Calculated properties

- Ru2CoNiAl4 (P4/mmm, tetragonal), ordered, space group P4/mmm, 33% unlike pairs: SCAN (remark: doubtful: it includes the strain energy of another functional's geometry) energy per atom referenced to the P4/mmm-ordered phase with 100% unlike pairs 47.96 meV per atom